Simulation summary

Calculations on CdTlBr2Cl (P4/mmm, #123) with r2SCAN+rVV10 yield an energy above hull (E_hull) of 80 meV/atom, an E_coh of 2.66 eV/atom, a crystal density of 5.63 g/cc and a ΔEf with SOC of -1.027 eV/atom.

Calculations on Na2CaMnBr6 (R3) with r2SCAN+U+rVV10 yield a formation energy from the elements of -1.76 eV/atom.

Calculations on rutile-type chromium(IV) oxide with PBEsol yield a ρ(300 K) of 84.0 μΩ·cm. In experiments on it, the resistivity is 300 μΩ cm (rutile, single crystal, 298 K, approximate).

With r2SCAN, we obtain for AlAu5Mg4 (P4/mmm, #123) a real dielectric function ε1(633 nm) of -32 and an optical dielectric constant (imaginary part, 633 nm) of 16.

Calculations on CuLi3O2F2 (Cmmm, #65) with r2SCAN shifted to the HSE06 gap yield a lowest photon energy with direct absorption coefficient α_dir ≥ 1 μm⁻¹ of 3.65 eV, a calculated absorption onset relative to the band gap of 0.68 eV, a lowest photon energy with direct absorption coefficient α_dir ≥ 10 μm⁻¹ of 4.49 eV, an α at 589 nm (direct transitions only) of 0.00 per μm and an ideal solar cell efficiency for a 0.5 μm thick absorber with direct absorption only of 0.7 %.

Calculations on Ga2ZnNi3 (P-3m1, #164) with r2SCAN yield a modulus of rigidity (G) of 46.3 GPa and a Young's modulus E of 128 GPa.

With DD-r2SCANH, we obtain for Mg2SrP2O8 (R-3, #148) a calculated energy band gap of 9.72 eV.

With r2SCAN+rVV10, we obtain for MnS6F2 (C2/m) an energy above hull (E_hull) of 194 meV/atom, an E_coh of 3.41 eV/atom and a crystal density of 2.85 g/cc.

Calculations on Cr2Ho2C3 (C2/m, #12) with r2SCAN yield a maximum sphere-projected spin moment ms without 4f moments of 0.75 μ_B.

Calculations on BiSn2Pd8 (Immm, #71) with r2SCAN yield a real dielectric function ε1(633 nm) of -8.2 and an optical dielectric constant (imaginary part, 633 nm) of 19.

With MACE-MPA-0 (machine-learned potential), we obtain for Al4Rh3Pt (Im-3m, #229) (remark: doubtful: the cell is unstable against strain in DFT) a longitudinal sound velocity vl (polycrystalline) of 5.561 km s⁻¹, a transverse acoustic velocity vT in polycrystalline form of 2.709 km s⁻¹ and a Debye temperature from elastic constants of 378.0 K.

With r2SCAN+U, we obtain for CoCaSr3O6 (R-3c, #167) an average on-site force constant of Sr of 126 N/m, an average on-site force constant of Ca of 192 N/m, an average on-site force constant of Co of 428 N/m and an average on-site force constant of O of 147 N/m.

Calculations on PdAg2Cs3F9 (P-3m1, #164) with r2SCAN yield an average volume per atom of 17.4 A^3/atom.

With r2SCAN+U and HSE06, we obtain for BaFeB2O6 (P-1, #2) a static dielectric constant ε0 of 15.2.

Calculations on Zr4PTe5 (C2/m, #12) with r2SCAN+rVV10 yield an elastic tensor component C11 of 130 GPa, an elastic tensor component C12 of 17.9 GPa, an elastic tensor component C13 of 18.5 GPa, an elastic tensor component C22 of 125 GPa, an elastic tensor component C23 of 45.2 GPa and an elastic tensor component C33 of 113 GPa.

Calculations on olivine CdLiPO4 with HSE06 yield a calculated minimum direct band gap of 5.24 eV and a calculated Eg (with SOC) of 5.21 eV.